Na4ZnPd3O8 (space group #12) by r2SCAN -> field gradient Vzz (Zn) 13.7 ×10²¹ V/m², field gradient's asymmetry (Zn) 0.14, quadrupole coupling size (Zn) 40.3 MHz, highest NQR line (Zn) 12.0 MHz
GaAl3As2Sb2 (space group #115), substitutional tin impurity at the gallium site (SnGa), 1 of 4 replaced by PBEsol -> substitution energy 1.11 eV
Mo3WO8 (space group #221) by HISS (remark: doubtful: the cells may be in different spin or electronic states, so their differences needn't come from the stated change) -> theoretical band gap 2.62 eV
Sn2TeS (space group #166) by r2SCAN+rVV10 -> bulk modulus 53 GPa